Task: estimate the r²SCAN+rVV10 result for Ba6AgN2 in C2/m.
Answer: B 8.8 GPa